Calculated properties

1. ScInGaAlO6 [R3]: G0W0+BSE refractive index at 589 nm including excitonic effects 2.052